compound; space group; method; remark; result; lab value
CuPd3F9; #9; r2SCAN; -; "distance to the convex hull 136 meV per atom; crystal binding energy relative to isolated atoms 3.25 eV atom⁻¹; crystal density 4.82 g cm⁻³"; -
Cr2P5O15; #13; r2SCAN+U; -; "distance to the convex hull 61 meV per atom; crystal density 3.06 g cm⁻³"; -
CaCr(CO3)2; #2; r2SCAN+U; -; "distance to the convex hull 74 meV per atom; crystal density 3.14 g cm⁻³"; -
silver dichromate; #2; r2SCAN; -; "distance to the convex hull 0.0 meV per atom; crystal binding energy relative to isolated atoms 4.35 eV atom⁻¹; crystal density 4.75 g cm⁻³"; density 4.77 g/cm³
yaroshevskite (Cu9V4O18Cl2); -; r2SCAN; -; "distance to the convex hull 0.0 meV per atom; crystal binding energy relative to isolated atoms 4.77 eV atom⁻¹; crystal density 4.27 g cm⁻³"; -
Ba6RhSe2I3; C2/m; r2SCAN+rVV10; -; "distance to the convex hull 8 meV per atom; crystal binding energy relative to isolated atoms 4.08 eV atom⁻¹; crystal density 5.14 g cm⁻³; ΔE_f with SOC -1.660 eV atom⁻¹"; -
SrSiAs2; C2/c; r2SCAN+rVV10; -; "distance to the convex hull 17 meV per atom; crystal binding energy relative to isolated atoms 3.99 eV atom⁻¹; crystal density 4.37 g cm⁻³"; -
CsPbAsO4; #11; r2SCAN; -; "distance to the convex hull 18 meV per atom; crystal binding energy relative to isolated atoms 4.16 eV atom⁻¹; crystal density 5.37 g cm⁻³; ΔE_f with SOC -1.585 eV atom⁻¹"; -
Rb10SrSn12; #217; r2SCAN; -; "distance to the convex hull 0.0 meV per atom; crystal binding energy relative to isolated atoms 2.51 eV atom⁻¹; crystal density 4.07 g cm⁻³; ΔE_f with SOC -0.407 eV atom⁻¹"; -
KNaPdCl6; #149; r2SCAN+rVV10; -; "distance to the convex hull 78 meV per atom; crystal binding energy relative to isolated atoms 2.91 eV atom⁻¹; crystal density 2.54 g cm⁻³"; -
AgCuPO4; #61; r2SCAN+U; -; "distance to the convex hull 5 meV per atom; crystal density 5.24 g cm⁻³"; -
NiHf2S4; #8; r2SCAN; -; "distance to the convex hull 13 meV per atom; crystal binding energy relative to isolated atoms 5.70 eV atom⁻¹; crystal density 6.80 g cm⁻³; ΔE_f with SOC -1.530 eV atom⁻¹"; -
Fr2KPbF6; Fm-3m; r2SCAN; -; "distance to the convex hull 16 meV per atom; crystal density 6.07 g cm⁻³; ΔE_f with SOC -2.660 eV atom⁻¹"; -
Na3TbEr2O6; #12; r2SCAN; 4f levels left out; "distance to the convex hull 10 meV per atom; crystal density 6.71 g cm⁻³"; -
Al10Si2O19; Pm; r2SCAN; -; "distance to the convex hull 75 meV per atom; crystal binding energy relative to isolated atoms 6.38 eV atom⁻¹; crystal density 3.02 g cm⁻³"; Al5SiO9.5 (alloy, mullite, Pbam): density 3.1 g/cm³ (single crystal, 298 K)
C10H8CuN2O6PV; #2; r2SCAN+rVV10; -; "distance to the convex hull 204 meV per atom; crystal binding energy relative to isolated atoms 5.32 eV atom⁻¹; crystal density 2.18 g cm⁻³"; -